{"compound": "Ca3Bi2Te6", "space_group": "P2/m", "method": "r2SCAN+rVV10", "unit cell volume (11 atoms) [Å³]": 379.4}
{"compound": "tetragonal MnTiO4", "space_group": "I41md", "method": "r2SCAN+U", "conventional cell volume [Å³]": 237.1, "number of formula units Z": 4}
{"compound": "trigonal CsCaUCl6", "space_group": "P-31c", "method": "r2SCAN+U", "unit cell volume (Z = 2) [Å³]": 686.7}
{"compound": "tetragonal Hf3Mn2Pd", "space_group": "P4/mmm", "method": "r2SCAN", "volume of the unit cell [Å³]": 97.62, "number of formula units Z": 1}
{"compound": "cubic RbAu", "space_group": "Fm-3m", "method": "HSEsol", "cell volume [Å³]": 336.3, "number of atoms in the cell": 8}
{"compound": "monoclinic Hg6Sn2Se7Te", "space_group": "Pm", "method": "PET-OMAD-S (machine-learned potential)", "unit cell volume [Å³]": 386.9, "number of formula units Z": 1, "volume per atom [Å³]": 24.18}
{"compound": "HfTiZrSe4Te2", "space_group": "Cm", "method": "r2SCAN+D3(BJ)", "unit cell volume [Å³]": 472.1, "number of formula units Z": 2}
{"compound": "orthorhombic LiFeN", "space_group": "Pmn21", "method": "PBEsol", "conventional cell volume (Z = 2) [Å³]": 55.89}
{"compound": "monoclinic NbCuSiSb", "space_group": "P2", "method": "r2SCAN+rVV10", "volume of the unit cell [Å³]": 1486, "number of formula units Z": 20}
{"compound": "monoclinic Hg2Cd2Se3Te", "space_group": "Pm", "method": "PBEsol", "unit cell volume [Å³]": 239.4, "number of atoms in the cell": 8, "volume per atom [Å³]": 29.92}
{"compound": "orthorhombic Gd2Au", "space_group": "Pnma", "method": "r2SCAN", "unit cell volume [Å³]": 324.7, "number of atoms in the cell": 12, "volume per atom [Å³]": 27.06}
{"compound": "wurtzite CdTe", "method": "B1WC", "volume of the unit cell (4 atoms) [Å³]": 135.7, "volume per atom [Å³]": 33.93}
{"compound": "hexagonal TiAl", "space_group": "P-6m2", "method": "EAM (force field)", "unit cell volume (Z = 1) [Å³]": 35.23}
{"compound": "IrPt2NiSi4", "space_group": "Pm", "method": "PBEsol", "unit cell volume (8 atoms) [Å³]": 111.6, "volume per atom [Å³]": 13.95}
{"compound": "RbBi2F7", "space_group": "Cmm2", "method": "PBE", "unit-cell volume [Å³]": 389.6, "number of atoms in the cell": 20}
{"compound": "rhombohedral Sn2SO3", "space_group": "R-3m", "method": "MACE-MPA-0 (machine-learned potential)", "unit-cell volume (hexagonal axes) [Å³]": 615.2, "number of atoms in the cell": 36}
{"compound": "InBiS2", "space_group": "C2/m", "method": "HSE06", "cell volume [Å³]": 412.2, "number of atoms in the cell": 16}
{"compound": "orthorhombic TaV3Pt12", "space_group": "Fmm2", "method": "PBEsol", "volume of the conventional unit cell (64 atoms) [Å³]": 939.3}
{"compound": "orthorhombic Cs6PtTe", "space_group": "Amm2", "method": "rev-vdW-DF2", "volume of the unit cell [Å³]": 971.2, "number of formula units Z": 2, "volume per atom [Å³]": 60.70}
{"compound": "tetragonal CaCrF4", "space_group": "I4/mcm", "method": "r2SCAN", "unit cell volume (24 atoms) [Å³]": 310.8}
{"compound": "chalcopyrite LiInTe2", "space_group": "I-42d", "method": "rVV10", "volume of the conventional unit cell (Z = 4) [Å³]": 546.9}
{"compound": "tetragonal HfZr4Zn5", "space_group": "P4/mmm", "method": "MACE-MPA-0 (machine-learned potential)", "unit-cell volume [Å³]": 184.3, "number of formula units Z": 1}
{"compound": "rock-salt InSe", "method": "PBE+D3(BJ)", "cell volume (Z = 4) [Å³]": 198.9}
{"compound": "monoclinic Ba4Si2Se7S", "space_group": "Pm", "method": "r2SCAN", "unit cell volume (14 atoms) [Å³]": 424.7}